DFT results

r2SCAN meta-GGA run on Li3PmBi2 (P-3m1, trigonal) finished: unit cell volume (6 atoms) = 140.8 Å³
HSE06 hybrid DFT run on HfAgAu3 (Amm2, orthorhombic) finished: unit cell volume (20 atoms) = 364.8 Å³
r2SCAN meta-GGA run on Mo2Co3Al (Cmmm, orthorhombic) finished: unit cell volume = 147.6 Å³, number of formula units Z = 2, volume per atom = 12.30 Å³
r2SCAN meta-GGA run on MgReCO6 (P-1) finished: unit cell volume (Z = 2) = 282.2 Å³